Zn23Zr6Si [Fm-3m, cubic] by r²SCAN => volume of the unit cell 1848 Å³, number of formula units Z 4
CrSiTeO8 [P21/c, monoclinic] by r²SCAN+rVV10 => volume of the unit cell (Z = 4) 613.4 Å³, volume per atom 13.94 Å³
HfP2O6F2 [P-3m1] by rVV10 => volume of the unit cell 151.8 Å³, number of atoms in the cell 11
Zn3Mn5O8 [I-43m] by r²SCAN+U => volume of the unit cell 812.8 Å³, number of formula units Z 4
Hg2NaSr [Fm-3m, cubic] by r²SCAN => volume of the unit cell (16 atoms) 453.5 Å³, volume per atom 28.35 Å³
Co2TiSi2 [I4/mmm] by LDA => volume of the unit cell 122.2 Å³, number of formula units Z 2
Ag4Cl5 [P-1, triclinic] by r²SCAN+rVV10 => volume of the unit cell 194.4 Å³, number of atoms in the cell 9
ZnPd14As [Amm2, orthorhombic] by r²SCAN => volume of the unit cell 477.1 Å³, number of formula units Z 2, volume per atom 14.91 Å³
NiCo2W [P4/mmm, tetragonal] by GGA-PBEsol => volume of the unit cell 45.17 Å³, number of atoms in the cell 4
Hf8Hg3B4Bi5 [P-6m2, hexagonal] by r²SCAN+rVV10 => volume of the unit cell (20 atoms) 425.4 Å³
Sn2NiCo [P4/mmm, tetragonal] by PET-OMat-S (machine-learned potential) => volume of the unit cell (Z = 1) 63.82 Å³
Ag6NbTa2 [R-3m, rhombohedral] by PET-OMat-S (machine-learned potential) => volume of the unit cell (hexagonal axes) 471.9 Å³, number of formula units Z 3
SnGeS4 [P21, monoclinic] by rVV10 => volume of the unit cell 323.3 Å³, number of formula units Z 2
NiCo3B4 [Cm, monoclinic] by MACE-MPA-0 (machine-learned potential) => volume of the unit cell 126.1 Å³, number of formula units Z 2
MgZn4Se5 [Imm2] by r²SCAN => volume of the unit cell (60 atoms) 1350 Å³
Au2GeMoO6 [P21/m, monoclinic] by r²SCAN => volume of the unit cell 281.6 Å³, number of atoms in the cell 20, volume per atom 14.08 Å³
Cr6FeMn5N12 [Cmmm, orthorhombic] by r²SCAN => volume of the unit cell (Z = 2) 432.0 Å³
rubidium ferrite [Ima2, orthorhombic] by r²SCAN+U => volume of the unit cell (Z = 4) 272.8 Å³, volume per atom 17.05 Å³
In4N3P [Pm, monoclinic] by HSE06 => volume of the unit cell 141.3 Å³, number of atoms in the cell 8
LaSn2 [Cmmm] by r²SCAN+rVV10 => volume of the unit cell (12 atoms) 348.7 Å³
ordered Mg0.5Zn0.5Se [R-3m, rhombohedral] by SevenNet-l3i5 (machine-learned potential) => volume of the unit cell (hexagonal axes) 242.5 Å³, number of atoms in the cell 12, volume per atom 20.21 Å³
Sr3Li4Ge2N6 [C2/m, monoclinic] by HSEsol => volume of the unit cell 381.9 Å³, number of formula units Z 2, volume per atom 12.73 Å³
VSrAs2 [I4/mmm, tetragonal] by PET-OMat-S (machine-learned potential) => volume of the unit cell (Z = 4) 352.1 Å³
zincblende SiGe by r²SCAN => volume of the unit cell 170.5 Å³, number of formula units Z 4